First-principles data

PBEsol gives CaMgHg2Zn3S7 (space group Cm) (at 0.5 GPa) a calculated E_gap of 1.32 eV. r2SCAN predicts that monoclinic SnCu₃SeS₃ (space group Cm, monoclinic) has a R(450 nm) of 22 %, a R(550 nm) of 22 %, a R(633 nm) of 23 % and a R(650 nm) of 23 %.